Calculated properties

crystal & space group & theory & remark & total spin moment per formula unit [μB] \\
\hline
Na$_2$FeO$_2$ & No. 164 & PBEsol+SOC & not the ground state & 4.63 \\
gallium(III) telluride (Ga$_2$Te$_3$) & No. 122 & r²SCAN+rVV10 & - & 0.00 \\